DFT results

| Crystal | Symmetry | Method | Result |
|---|---|---|---|
| Ba₃Cd₂Sb₄ | C2/m, No. 12 | r²SCAN | conventional cell volume (Z = 2) 639.2 Å³; volume per atom 35.51 Å³ |
| WNi | P4/mmm | PET-OMat-S (machine-learned potential) | conventional cell volume (Z = 1) 26.74 Å³ |
| MnAlF₅ | Cmcm, No. 63 | r2SCAN+U | conventional cell volume 338.2 Å³; number of atoms in the cell 28; volume per atom 12.08 Å³ |
| Al₃InGe₄O₁₄ | R3̄m, No. 166 | HSE | conventional cell volume (hexagonal axes, 66 atoms) 625.8 Å³; volume per atom 9.482 Å³ |